Computed values

DFT-LDA run on B2 nickel monoaluminide, +2% uniaxial strain along [110], other dimensions held finished: wavenumber of the lowest-lying optical phonon at the Brillouin zone centre (negative if imaginary) = 282.2 cm^-1
r2SCAN meta-GGA run on CsNbN2 [Fd-3m], (110) surface, ending in half a plane of N over CsNbN, from the bulk band edges finished: E_vac − E_VBM = 2.72 eV
r2SCAN meta-GGA run on ytterbium oxysulfide [P3̄m1], at 300 K finished: wavenumber below which modes carry 50% of the heat in a polycrystal with 100 nm grains = 84 cm^-1, wavenumber below which modes carry 90% of the heat in a polycrystal with 100 nm grains = 161 cm^-1
r²SCAN+rVV10 run on I-42d AgInSe2(110) on P41212 SiO2(100) finished: shortest film–substrate distance = 2.06 Å
HSE06 + spin-orbit coupling run on junction between GaP and In₀.₃₇₅Al₀.₆₂₅P, strained to GaP (001) finished: band offset CBM(In₀.₃₇₅Al₀.₆₂₅P) − CBM(GaP) = -0.463 eV, band offset VBM(GaP) − VBM(In₀.₃₇₅Al₀.₆₂₅P) = 0.190 eV, calculated band gap of GaP = 2.218 eV, calculated band gap of In₀.₃₇₅Al₀.₆₂₅P = 1.945 eV
r²SCAN with HSE06 band edges run on Cu₂SiSeS₂ [Imm2], point defect F_S, in the growth that favours it most (remark: further charges may be stable) finished: E_form at the VBM (q = +1) = 0.90 eV, E_form at the VBM (q = -1) = 3.25 eV
r²SCAN+U+rVV10 run on C4H14N2O10Te2V2 [P21/c] finished: C 2p electron count per atom (filled states) = 3.0, mean energy of the filled carbon 2p states measured from the valence band edge = -4.34 eV, O 2p electron count per atom (filled states) = 4.9, mean energy of the filled oxygen 2p states measured from the valence band edge = -2.25 eV, Te 5s electron count per atom (filled states) = 1.4, mean energy of the filled tellurium 5s states measured from the valence band edge = -7.86 eV
r2SCAN meta-GGA run on Pd-Pt-Cu compound Pd₂Pt₃Cu [C2/c] finished: free-carrier plasma energy without interband screening = 4.47 eV, lowest of the three principal unscreened plasma energies = 3.71 eV, Q_LSP (−ε′/ε″) at 633 nm = 1.0, α_s (opaque sample) = 22 %, VLT (10 nm film) = 20 %, spectral width of the hyperbolic regime = 0.00 eV